DFT results

Formula, Symmetry, lab value, Functional, Remark, Result
AgNiCl2F3, C2/c, -, HSE06, -, calculated Eg^dir 1.55 eV
orthorhombic ZrKRb₂SeClF₄, Imm2, -, HSE06, -, calculated Eg^dir 4.61 eV; calculated band gap with SOC 4.52 eV
monoclinic FePS, P2₁/c, "band gap = 0.25 eV (arsenopyrite type, ceramic, thermal gap, from resistivity above 500 K, resistivity vs temperature)", HSE06, -, calculated Eg^dir 1.59 eV; calculated band gap with SOC 1.18 eV
BaGa2Si2O8, C2/c, -, B3LYP, -, calculated Eg^dir 6.16 eV
tetragonal AgLaOTe, P4/nmm, -, r2SCAN, -, calculated Eg^dir 2.02 eV; calculated band gap with SOC 1.79 eV
α-tin monosulfide, -, "smallest direct gap = 1.3 eV (orthorhombic, approximate)", HSE06, -, calculated Eg^dir 1.36 eV
Sc11Nb3O24, P1, -, HSE06, -, calculated Eg^dir 4.54 eV; calculated band gap with SOC 4.52 eV
hexagonal rubidium arsenide, P6₃/mmc, -, HSE06, -, calculated Eg^dir 0.56 eV; calculated band gap with SOC 0.39 eV; calculated SOC-corrected minimum direct gap 0.54 eV
monoclinic YbSiF₇, P2₁, -, r2SCAN, -, calculated Eg^dir 1.17 eV; calculated band gap with SOC 0.85 eV
cubic terbium nitride, Fm3̄m, -, SCAN, 4f levels left out, calculated Eg^dir 0.58 eV
tetragonal NbCoO₄, I4₁md, -, HSE06, -, calculated Eg^dir 3.47 eV
rhombohedral Th₉La₃Sb₁₃Te₃, R3, -, HSE06, -, calculated Eg^dir 0.44 eV
rhombohedral Ni₅SbP₆O₂₄, R3, -, r2SCAN+U, -, calculated Eg^dir 0.33 eV; calculated band gap with SOC 0.32 eV
rhombohedral CrCaF₆, R3̄, -, HSE06, -, calculated Eg^dir 3.38 eV; calculated density 2.62 g/cm³
monoclinic Ca₃AsP, P2₁/c, -, HSE06, -, calculated Eg^dir 1.47 eV; calculated band gap with SOC 1.47 eV
monoclinic americium disulfide, P2₁/c, -, HSE06, -, calculated Eg^dir 0.68 eV
monoclinic barium titanate, C2/c, "BaTiO3 (tetragonal, P4mm): smallest direct gap = 3.13 eV (single crystal, 298 K, from k^2 extrapolation, optical absorption edge), band gap = 3.3 eV", HSE06, -, calculated Eg^dir 4.98 eV; calculated band gap with SOC 4.86 eV
trigonal NpPbKCl₆, P3̄1c, -, r2SCAN+U, -, calculated Eg^dir 2.83 eV; calculated band gap with SOC 2.26 eV
orthorhombic cesium zinc phosphate, Pna2₁, -, HSE06, -, calculated Eg^dir 5.97 eV; calculated band gap with SOC 5.97 eV
arsenopyrite-type RuAsS, -, "optical gap = 1.2 eV (arsenopyrite type, 298 K, approximate, diffuse reflectance)", HSE06, -, calculated Eg^dir 1.94 eV; calculated band gap with SOC 1.54 eV
kalininite (zinc thiochromite), -, -, HSE06, -, calculated Eg^dir 1.81 eV
monoclinic HoICl₂, C2/m, -, HSE06, 4f levels left out, calculated Eg^dir 4.67 eV; calculated band gap with SOC 4.25 eV; calculated SOC-corrected minimum direct gap 4.47 eV
rhombohedral ScKO₂, R3̄m, -, HSE06, -, calculated Eg^dir 5.89 eV; calculated band gap with SOC 5.35 eV
monoclinic ScFeRbF₆, C2, -, HSE06, -, calculated Eg^dir 4.20 eV